DFT results

Task: estimate the PBEsol, harmonic, at constant volume result for BeCuMoB$_2$ in No. 119.
Answer: isochoric heat capacity at T = 298 K from harmonic lattice dynamics (DFT-PBEsol) 90.0 J/(mol K)